DFT results

Within PBE+D3(BJ), YAlB2N4 [P3m1] is found to have a cell volume V (8 atoms) of 76.11 Å³.
Within r²SCAN+D3(BJ), Be₂Ge₂PBiAs₂ [C2] is found to have a cell volume V (16 atoms) of 329.4 Å³.